First-principles data

| Formula | Space group | Theory | Heat capacity at constant volume (50 K) [J/(mol K)] | Heat capacity at constant volume (100 K) [J/(mol K)] | Heat capacity at constant volume (200 K) [J/(mol K)] | Heat capacity at constant volume (298 K) [J/(mol K)] | Heat capacity at constant volume (600 K) [J/(mol K)] | Heat capacity at constant volume (1000 K) [J/(mol K)] |
|---|---|---|---|---|---|---|---|---|
| RbZnBP2O8 | P-1 | r²SCAN | 47 | 91 | 156 | 202 | 274 | 303 |